compound  space group  system  functional  result
Rb2LiSbBr6  Fm-3m  121Sb Mössbauer parameters  r2SCAN+rVV10  Sb Mössbauer isomer shift with respect to InSb -9.91 mm/s; e²qQ for Sb 0.00 mm/s
In0.625Ga0.375As–In0.6875Al0.3125P heterointerface on InP(001)  -  -  HSE06+SOC  CBO (In0.6875Al0.3125P relative to In0.625Ga0.375As) 0.795 eV; VBO (In0.625Ga0.375As relative to In0.6875Al0.3125P) 0.504 eV; computed E_g(In0.625Ga0.375As) 0.536 eV; computed E_g(In0.6875Al0.3125P) 1.83 eV
K3AuS2  R-3c  -  r2SCAN+rVV10  mean Bader basin volume V_Bader of K 23.0 Å^3; mean Bader basin volume V_Bader of Au 36.0 Å^3; mean Bader basin volume V_Bader of S 39.1 Å^3
Cu2CdSnTe4  I-42m  +0.8% uniaxial strain along [001]  DFT (PBEsol)  lowest Γ-point phonon frequency excluding acoustic modes (imaginary reported as negative) 42.15 1/cm